## Zr$_{2}$N (space group I4$_{1}$/amd)
DFT (r2SCAN) results
volume of the conventional unit cell (Z = 4): 197.0 Å³
volume per atom: 16.42 Å³

## YLu$_{3}$Ag$_{2}$O$_{4}$ (space group Amm2)
DFT (PBEsol) results
volume of the conventional unit cell: 336.3 Å³
number of atoms in the cell: 20